Calculated properties

crystal; symmetry; method; ρ_calc [g cm⁻³]; crystal binding energy relative to isolated atoms [eV per atom]; DOS at the Fermi level [per eV per atom]
rhombohedral Hf6Rh3Au4Sn7; R3, rhombohedral; DFT-r2SCAN; 11.06; 5.15; 0.68